First-principles data

| crystal | space group | functional | volume of the unit cell [Å³] | number of formula units Z |
|---|---|---|---|---|
| CaBeSiO4 | P2_1/c, #14 | DFT-r2SCAN | 299.9 | 4 |
| Hf3PTe3 | P2_1/m, #11 | DFT-PBEsol | 331.8 | 2 |